First-principles data

According to r²SCAN, perovskite-type Mn4C in Pm-3m (remark: doubtful) has a volume of the unit cell of 65.22 Å³ and a number of atoms in the cell of 5. At the r2SCAN+U level, rhombohedral Fe2(SO4)3 in R-3 shows a volume of the unit cell (hexagonal axes) of 1320 Å³, a number of formula units Z of 6 and a volume per atom of 12.94 Å³. According to r²SCAN, Ni5Cu2Be5Zn2 in Pmm2 has a volume of the unit cell (28 atoms) of 273.0 Å³ and a volume per atom of 9.750 Å³. According to r²SCAN, orthorhombic NiPd3Ge2 in Ibam has a volume of the unit cell of 348.2 Å³ and a number of formula units Z of 4. According to r2SCAN+rVV10, monoclinic Tl3Bi2PuTe6 in C2/m has a volume of the unit cell of 842.4 Å³ and a number of formula units Z of 2. At the r2SCAN0 level, orthorhombic IrGe in Pnma shows a volume of the unit cell of 121.8 Å³ and a number of formula units Z of 4. According to GGA-PBEsol, monoclinic AuIn in P21/m has a volume of the unit cell (4 atoms) of 81.94 Å³. At the HSEsol level, hexagonal Ti3Ir2Ga3 in P-62m shows a volume of the unit cell (8 atoms) of 122.4 Å³. According to TM, trigonal Sb5AlN3P3 in P3m1 has a volume of the unit cell (12 atoms) of 281.3 Å³. At the r²SCAN level, Ag2CdBr4 in Fmm2 shows a volume of the unit cell (Z = 4) of 895.8 Å³. At the GAM level, orthorhombic NaIn2Br3 in Immm shows a volume of the unit cell of 442.4 Å³ and a number of formula units Z of 2. According to r²SCAN, tetragonal MgCu2HfTe4 in I-42m has a volume of the unit cell of 478.2 Å³, a number of atoms in the cell of 16 and a volume per atom of 29.89 Å³. At the r²SCAN level, tetragonal ZnHfN in P4/nmm shows a volume of the unit cell of 80.52 Å³ and a number of formula units Z of 2. At the r2SCAN+rVV10 level, orthorhombic BaRuO3 in Cmcm shows a volume of the unit cell of 264.4 Å³ and a number of atoms in the cell of 20. According to Tersoff (force field), 21R-SiC in R3m has a volume of the unit cell (hexagonal axes, Z = 21) of 434.9 Å³. At the PET-OMAD-S+D3(BJ) (machine-learned potential) level, monoclinic HfGeSi4O12 in C2 shows a volume of the unit cell (Z = 2) of 482.2 Å³ and a volume per atom of 13.39 Å³. According to PET-MAD-S 1.6 (machine-learned potential), tetragonal SrMg2Al in P4/mmm has a volume of the unit cell of 106.3 Å³ and a number of formula units Z of 1. At the r²SCAN level, hexagonal BaAgZn in P63/mmc shows a volume of the unit cell (6 atoms) of 173.5 Å³ and a volume per atom of 28.91 Å³. According to BLYP, trigonal InGa3Al2As6 in P3m1 has a volume of the unit cell of 312.1 Å³, a number of formula units Z of 1 and a volume per atom of 26.01 Å³. At the r²SCAN level, Cs2Hg6S7 in P42nm shows a volume of the unit cell (Z = 2) of 846.0 Å³. According to PET-OMAD-S (machine-learned potential), trigonal Pt2Al3 in P-3m1 has a volume of the unit cell of 79.30 Å³ and a number of formula units Z of 1. At the r2SCAN+rVV10 level, rhombohedral Na2Hf(OH)6 in R-3 shows a volume of the unit cell (hexagonal axes) of 423.9 Å³, a number of formula units Z of 3 and a volume per atom of 9.420 Å³. At the rVV10 level, rhombohedral SnTe2 in R-3m shows a volume of the unit cell (hexagonal axes, Z = 6) of 596.2 Å³ and a volume per atom of 33.12 Å³. At the r2SCAN+D3(BJ)-ATM level, orthorhombic BaSrMgAs2 in Cmc21 shows a volume of the unit cell of 601.8 Å³ and a number of formula units Z of 4. At the MACE-MPA-0+D3(BJ) (machine-learned potential) level, monoclinic AlCl3 in C2/m shows a volume of the unit cell (Z = 4) of 366.7 Å³. At the MACE-MPA-0 (machine-learned potential) level, monoclinic Zn2HgS2Se in Cm shows a volume of the unit cell of 280.7 Å³ and a number of formula units Z of 2. At the r²SCAN level, ScSnTe3 in P21/m shows a volume of the unit cell of 328.9 Å³, a number of atoms in the cell of 10 and a volume per atom of 32.89 Å³. According to r2SCAN+rVV10, InAsTe in Pnma has a volume of the unit cell (Z = 4) of 364.4 Å³ and a volume per atom of 30.37 Å³. According to PET-MAD-S 1.6 (machine-learned potential), orthorhombic Mg2ZnHgSTe3 in Pmm2 has a volume of the unit cell (8 atoms) of 238.6 Å³ and a volume per atom of 29.82 Å³. According to MS1, SnGePb4 in P-3m1 has a volume of the unit cell of 443.8 Å³ and a number of formula units Z of 2. According to r2SCAN+D3(BJ), cubic CuSe in Fm-3m has a volume of the unit cell (8 atoms) of 130.1 Å³. According to r²SCAN, BaAl2S4 in I422 has a volume of the unit cell of 360.4 Å³, a number of formula units Z of 2 and a volume per atom of 25.74 Å³.